First-principles data

Na2SiO3 (sodium metasilicate) in Cmc21, No. 36 / r²SCAN / cell volume 305.8 Å³ / number of formula units Z 4
Sr2MgTe3 in P-3m1 / MS2 / cell volume (Z = 1) 200.0 Å³
A15 Mo3Sn in Pm-3n / vdW-DF-cx / cell volume (8 atoms) 130.6 Å³
Fe2Cr2O3F6 in R-3c / r2SCAN+U / cell volume (hexagonal axes) 939.9 Å³ / number of formula units Z 6
Ga3AlN4 in Pmm2, No. 25 / r²SCAN / cell volume 89.04 Å³ / number of formula units Z 1
CdH2Cl2 in C2/m / r2SCAN+rVV10 / cell volume 204.8 Å³ / number of formula units Z 2 / volume per atom 20.48 Å³
Ti3Hf5C4 in P3m1 / GGA-PBE / cell volume 179.8 Å³ / number of formula units Z 1 / volume per atom 14.98 Å³
Zn2Au2Cr3O12 in C2, No. 5 / GGA-PBE / cell volume (Z = 2) 814.3 Å³
RbBe2BO3F2 in R32, No. 155 / SevenNet-l3i5 (machine-learned potential) / cell volume (hexagonal axes, 27 atoms) 355.9 Å³
wurtzite beryllium telluride in P63mc, No. 186 / r²SCAN / cell volume (4 atoms) 90.60 Å³
InNiPdSn in P3m1, No. 156 / GGA-PBEsol / cell volume (4 atoms) 78.28 Å³
scheelite-type barium tungstate in I41/a, No. 88 / SevenNet-l3i5 (machine-learned potential) / cell volume 424.9 Å³ / number of formula units Z 4 / volume per atom 17.70 Å³
Sc2S2ICl in Pmm2, No. 25 / r2SCAN+D3 / cell volume 156.9 Å³ / number of formula units Z 1 / volume per atom 26.15 Å³
TlLu5S8 in C2/m, No. 12 / r²SCAN / cell volume 700.8 Å³ / number of atoms in the cell 28
GaAs (gallium arsenide) / GGA-PBE / cell volume (8 atoms) 193.8 Å³ / volume per atom 24.22 Å³
MnNiS2 in P4/mmm, No. 123 / DFT-LDA / cell volume (4 atoms) 52.32 Å³
V3Al3B5 in P63/mmc, No. 194 / GGA-PBE / cell volume (22 atoms) 248.6 Å³ / volume per atom 11.30 Å³
Li12Mo5O17 in P-1, No. 2 / r2SCAN+U / cell volume (68 atoms) 627.6 Å³
Mn2Ag2AsS6 in C2/c, No. 15 / r²SCAN (remark: doubtful) / cell volume (44 atoms) 880.9 Å³
UW4C4 in I4/m, No. 87 / r²SCAN / cell volume 221.2 Å³ / number of atoms in the cell 18 / volume per atom 12.29 Å³
ReNCl in P4/nmm, No. 129 / r²SCAN (remark: doubtful) / cell volume 95.12 Å³ / number of formula units Z 2
PdGa4 in Im-3m, No. 229 / r²SCAN / cell volume 193.9 Å³ / number of formula units Z 2 / volume per atom 19.39 Å³
HfPt2Ga in P63/mmc, No. 194 / HSEsol / cell volume 133.1 Å³ / number of formula units Z 2
MnCo4Ni3 in P-4m2, No. 115 / SevenNet-l3i5 (machine-learned potential) / cell volume 88.76 Å³ / number of atoms in the cell 8
Cu8Pt3 in C2/m, No. 12 / r²SCAN / cell volume (Z = 2) 278.6 Å³
NbSi6C5Ge2 in R3m, No. 160 / GFN1-xTB (tight binding) / cell volume (hexagonal axes) 626.4 Å³ / number of atoms in the cell 42
Mn5FeCo6 in Cmmm / MEAM (force field) / cell volume (24 atoms) 273.9 Å³
Ag3As (silver arsenide) in Pmm2, No. 25 / DFT-LDA / cell volume (4 atoms) 67.02 Å³
Cd2SeTe in P-4m2, No. 115 / RPBE+D3+SOC / cell volume 129.9 Å³ / number of formula units Z 1
wollastonite (calcium metasilicate) in P-1, No. 2 / r²SCAN / cell volume (Z = 6) 397.2 Å³
Hg2Cu3 in C2/m / r²SCAN / cell volume (Z = 2) 154.1 Å³ / volume per atom 15.41 Å³
BaNi3(P2O7)2 in P21/c, No. 14 / r2SCAN+U / cell volume 518.3 Å³ / number of atoms in the cell 44 / volume per atom 11.78 Å³